First-principles data

| formula | symmetry | functional | remark | result |
|---|---|---|---|---|
| Ga3Al3As4Sb2 | P3m1 | PET-OMAD-S (machine-learned potential) | - | unit cell volume 298.2 Å³; number of atoms in the cell 12; volume per atom 24.85 Å³ |
| Y3AlS | R-3m | r²SCAN | - | cell volume (hexagonal axes) 404.3 Å³; number of formula units Z 3 |
| SrBeSbH | P3m1 | r²SCAN+D4 | - | unit cell volume 75.82 Å³; number of atoms in the cell 4 |
| CoNi3Al4 | P4/mmm | rSCAN | - | volume of the conventional unit cell (8 atoms) 92.54 Å³ |
| ZrGeSi2O8 | Imm2 | rigid-ion Morse (force field) | - | volume of the conventional unit cell (24 atoms) 235.5 Å³ |
| CdCl2-type NiO2 | - | r²SCAN+U | - | unit-cell volume (hexagonal axes) 92.43 Å³; number of formula units Z 3; volume per atom 10.27 Å³ |
| RuPt3 | Pm-3m | WC | - | cell volume (Z = 1) 58.73 Å³ |
| ZrRuFePb | F-43m | SevenNet-0 (machine-learned potential) | - | unit-cell volume (Z = 4) 272.0 Å³ |
| monoclinic ScOF | P2_1/c | HSE | - | volume of the unit cell (Z = 4) 137.5 Å³; volume per atom 11.46 Å³ |
| Li2CdPbBr6 | R3 | optB88-vdW | - | volume of the unit cell (hexagonal axes) 847.9 Å³; number of formula units Z 3; volume per atom 28.26 Å³ |
| LaNd3Cr4O12 | Pm | PBE+U | - | unit-cell volume (Z = 1) 241.4 Å³ |
| LiCa2PdH6 | Fm-3m | r²SCAN | - | cell volume 400.8 Å³; number of formula units Z 4; volume per atom 10.02 Å³ |
| HfPtGe | Pnma | r²SCAN | - | volume of the unit cell (Z = 4) 201.5 Å³ |
| AlSb | - | PW91 | - | cell volume V (Z = 4) 244.3 Å³ |
| InGa5B2Sb8 | R3m | r²SCAN+SOC | - | unit cell volume (hexagonal axes) 1290 Å³; number of formula units Z 3; volume per atom 26.87 Å³ |
| TlRhSe2 | R-3m | GGA-PBEsol | - | unit-cell volume (hexagonal axes) 262.1 Å³; number of formula units Z 3 |
| Sr2Si2H7 | P-3 | r²SCAN | - | unit cell volume (Z = 2) 351.6 Å³ |
| TaZrC2 | P4/mmm | GGA-PBEsol | - | unit cell volume 46.87 Å³; number of atoms in the cell 4 |
| MgSiP2 | Pna2_1 | LDA | - | unit cell volume (16 atoms) 327.8 Å³ |
| ZrS2 | R-3m | LDA | - | unit cell volume (hexagonal axes) 382.8 Å³; number of atoms in the cell 18 |
| Mg2BiSbN4 | Pmn21 | SevenNet-l3i5+D3(BJ) (machine-learned potential) | doubtful: it relaxed to a cell whose proportions differ from the given one's by over 8% | unit cell volume (16 atoms) 238.3 Å³ |
| Y2IrPd3 | R-3m | r²SCAN | - | unit cell volume (hexagonal axes, 18 atoms) 330.7 Å³ |
| BaPbHf2O6 | Cm | GGA-PBEsol | - | volume of the unit cell 311.7 Å³; number of formula units Z 2 |
| AuPbSn | P6_3mc | r²SCAN+rVV10 | - | unit cell volume 155.5 Å³; number of formula units Z 2 |
| RuRhGa2 | Fm-3m | TM | - | volume of the unit cell (16 atoms) 214.9 Å³ |
| ZnPdP | F-43m | HSE12s | - | cell volume (12 atoms) 189.9 Å³ |
| CaPt2ZnSi | P4/nmm | r²SCAN | - | unit cell volume (10 atoms) 178.4 Å³ |
| Ca8Sb4H2IBr | I422 | r²SCAN | - | volume of the conventional unit cell 1024 Å³; number of atoms in the cell 32 |
| NaDyS2 | R-3m | r²SCAN | - | conventional cell volume (hexagonal axes, 12 atoms) 271.1 Å³ |
| Ba4ScCrW2O12 | R-3m | SCAN | - | cell volume (hexagonal axes, Z = 3) 790.2 Å³ |
| Pd8AuBi2 | C2/m | r²SCAN | - | volume of the conventional unit cell (22 atoms) 376.0 Å³ |
| Pd6Cu2AgZn3 | P-1 | r²SCAN | - | unit-cell volume 171.0 Å³; number of atoms in the cell 12 |